- Bi2O3 (R-3c): r²SCAN formation enthalpy -1.24 eV atom⁻¹; vs expt.: Bi2O3 (P21/c): formation enthalpy = -573.9 kJ/mol
- AgCu3S2 (R-3m): r2SCAN-L DOS within ~0.2 eV of EF 0.085 states/eV per atom
- PdSe6Br2 (P-1), evaluated at temperature T = 300 K: r2SCAN+rVV10 cubic anharmonic force as a percentage of the harmonic force at classical thermal displacements 19, Γ_4ph as a percentage of Γ_total for heat-carrying phonons 11, coherence contribution to lattice thermal conductivity in percent 6
- Mg2GeSiN4 (Pmn21), fluorine at an interstitial site (F_i): r2SCAN, against HSE06's band edges energy of the defect's acceptor level (E_VBM = 0) 0.85 eV, distance of the deepest charge transition level from the closer band edge 0.85 eV
- CaZnSiO4 (Cmcm): r²SCAN average electron effective mass 0.41 mₑ
- wurtzite-derived Mg2SbN3, antimony monovacancy (V_Sb), chemical potentials set by the host's decomposition products: r2SCAN with HSE06 band edges formation energy (EF = Eg/2) 3.01 eV
- K2LiInAs2 (Cmce), magnesium on the lithium site (Mg_Li): HSE06 E(+/0) - E_VBM 1.40 eV, E_CBM - E(+/0) 0.02 eV
- Ca4Au3Sb (I4/mmm), neutral antimony monovacancy (V_Sb), 32-atom supercell: PBEsol DOS within ~0.4 eV of EF 0.501 states/eV per atom